DFT results

1. SrPd4Si in P6/mmm: r2SCAN meta-GGA total magnetic moment 0.00 μB/formula unit
2. rhombohedral molybdenum diboride: r2SCAN meta-GGA total magnetic moment 0.00 μB/formula unit
3. SSeTi in No. 74: r2SCAN meta-GGA total magnetic moment 0.00 μB/formula unit
4. lanthanum indium sulfide LaInS3 in No. 62: r2SCAN meta-GGA total magnetic moment 0.00 μB/formula unit
5. hafnium titanium carbide HfTi5C5 in No. 12: r2SCAN meta-GGA total magnetic moment 0.00 μB/formula unit
6. intermetallic Sr3Zr4Zn10 in No. 187: r²SCAN+rVV10 (remark: the magnetic order is undecided) total magnetic moment 0.76 μB/formula unit
7. MgMn3Te4 in P-4m2: DFT-LDA total magnetic moment 0.00 μB/formula unit
8. intermetallic CoFe2Zn in No. 99: PBEsol+SOC (remark: another spin order may be lower) total magnetic moment 5.97 μB/formula unit
9. FeSeO4 in Cmcm: r2SCAN meta-GGA (remark: not the ground state) total magnetic moment 4.00 μB/formula unit
10. spinel CoCr2O4 in Fd-3m: PBE+U total magnetic moment 9.00 μB/formula unit
11. copper metasilicate in No. 51: r2SCAN meta-GGA (remark: not the ground state) total magnetic moment 1.0 μB/formula unit
12. intermetallic Co3Pd in No. 59: DFT (PBEsol) (remark: another spin order may be lower) total magnetic moment 5.51 μB/formula unit